crystal & symmetry & theory & result \\
\hline
monoclinic Nb6Ta3Ti & P2_1/m, monoclinic & r2SCAN & magnitude of ms(Ti) with SOC 0.51 Bohr magnetons \\
rhombohedral I6K2PuRb & R3, rhombohedral & r²SCAN+rVV10 & magnitude of ms(Pu) with SOC 4.76 Bohr magnetons; net μ_spin (SOC) 4.87 μB per formula unit \\
tetragonal CMo2PuSi2 & P4/mmm, tetragonal & r2SCAN & magnitude of ms(Pu) with SOC 4.43 Bohr magnetons \\
monoclinic Br9Cs3In2Pu & C2/m, monoclinic & r²SCAN+rVV10 & magnitude of ms(Pu) with SOC 4.64 Bohr magnetons \\
trigonal BiFeIrO6 & P-31c, trigonal & r2SCAN & magnitude of ms(Fe) with SOC 3.87 Bohr magnetons; magnitude of ms(Ir) with SOC 0.34 Bohr magnetons; net μ_spin (SOC) 0.77 μB per formula unit \\
Cr2RhTe6 & P-31m & r²SCAN+rVV10 & magnitude of ms(Cr) with SOC 3.03 Bohr magnetons \\
orthorhombic PtPu2 & Pnma, orthorhombic & r2SCAN & magnitude of ms(Pu) with SOC 4.93 Bohr magnetons; net μ_spin (SOC) 11.44 μB per formula unit \\
spinel Cr2CuTe4 & - & r²SCAN+rVV10 & magnitude of ms(Cr) with SOC 3.08 Bohr magnetons; net μ_spin (SOC) 5.56 μB per formula unit \\
AlCr3VTe8 & R3m & r²SCAN+rVV10 & magnitude of ms(Cr) with SOC 3.09 Bohr magnetons; magnitude of ms(V) with SOC 2.01 Bohr magnetons; magnitude of ms(Te) with SOC 0.17 Bohr magnetons; net μ_spin (SOC) 10.19 μB per formula unit \\
orthorhombic CoPt(NH3)4(C2O4)2·4H2O & I222, orthorhombic & r²SCAN+U+rVV10 & magnitude of ms(Co) with SOC 2.60 Bohr magnetons; net μ_spin (SOC) 3.00 μB per formula unit \\
trigonal O6Ti2W & P-31m, trigonal & r2SCAN & magnitude of ms(Ti) with SOC 0.37 Bohr magnetons; magnitude of ms(W) with SOC 0.53 Bohr magnetons; net μ_spin (SOC) 1.97 μB per formula unit \\
hexagonal Au3Mn3Pd2 & P-62m, hexagonal & r2SCAN & magnitude of ms(Mn) with SOC 4.14 Bohr magnetons \\
rhombohedral F6HgNa3 & R3, rhombohedral & r2SCAN & magnitude of ms(Hg) with SOC 0.29 Bohr magnetons; net μ_spin (SOC) 0.97 μB per formula unit \\
orthorhombic Fe2Hf2Zn & Immm, orthorhombic & r2SCAN & magnitude of ms(Fe) with SOC 1.88 Bohr magnetons \\
Rb2KPu3O12 & R-3m & r2SCAN & magnitude of ms(Pu) with SOC 0.95 Bohr magnetons; net μ_spin (SOC) 0.97 μB per formula unit \\
ScV2Pt9 & P4/mmm & r2SCAN & magnitude of ms(V) with SOC 1.57 Bohr magnetons; net μ_spin (SOC) 2.40 μB per formula unit \\
Ni5Pd2Pt2 & C2/m & r2SCAN & magnitude of ms(Ni) with SOC 0.96 Bohr magnetons; magnitude of ms(Pd) with SOC 0.29 Bohr magnetons; magnitude of ms(Pt) with SOC 0.35 Bohr magnetons; net μ_spin (SOC) 5.67 μB per formula unit \\
monoclinic MnO6Pb2Pu & C2/m, monoclinic & r²SCAN+U & magnitude of ms(Mn) with SOC 3.34 Bohr magnetons; magnitude of ms(Pu) with SOC 2.53 Bohr magnetons \\
triclinic Cr2F8W & P-1, triclinic & r²SCAN+U & magnitude of ms(Cr) with SOC 3.13 Bohr magnetons; magnitude of ms(W) with SOC 0.88 Bohr magnetons \\
orthorhombic F6HgNa2 & Pnnm, orthorhombic & r2SCAN & magnitude of ms(Hg) with SOC 0.58 Bohr magnetons; magnitude of ms(F) with SOC 0.23 Bohr magnetons; net μ_spin (SOC) 1.96 μB per formula unit \\
orthorhombic BiCaCrO5 & Pbca, orthorhombic & r²SCAN+U & magnitude of ms(Cr) with SOC 0.78 Bohr magnetons; net μ_spin (SOC) 1.00 μB per formula unit \\
orthorhombic Mn2Ni3Pt3 & Pmmm, orthorhombic & r2SCAN & magnitude of ms(Mn) with SOC 3.80 Bohr magnetons; magnitude of ms(Ni) with SOC 0.81 Bohr magnetons; magnitude of ms(Pt) with SOC 0.29 Bohr magnetons; net μ_spin (SOC) 10.65 μB per formula unit \\
tetragonal HfSiV & I4/mmm, tetragonal & r2SCAN & magnitude of ms(V) with SOC 0.62 Bohr magnetons \\
rhombohedral Fe3Ni2O24P6W & R3, rhombohedral & r²SCAN+U & magnitude of ms(Ni) with SOC 1.76 Bohr magnetons; magnitude of ms(Fe) with SOC 4.01 Bohr magnetons; magnitude of ms(W) with SOC 0.42 Bohr magnetons \\